First-principles data

With r²SCAN+rVV10, we obtain for CsYAuTe3 [Cmcm] a mean Bader effective charge Q_B of Cs of 0.77 e, a mean Bader effective charge Q_B of Y of 1.83 e, a mean Bader effective charge Q_B of Au of -0.40 e and a mean Bader effective charge Q_B of Te of -0.74 e.

In the lab, GeBr2F10 (monoclinic) shows a density of 3.46 g/cm³ (single crystal, X-ray density, single-crystal X-ray diffraction). Calculations on GeBr₂F₁₀ [P2₁/c] with r²SCAN+rVV10 yield a distance to the convex hull of 0.0 meV per atom, an atomisation energy per atom of 2.84 eV atom⁻¹ and a calculated density of 3.80 g/cc.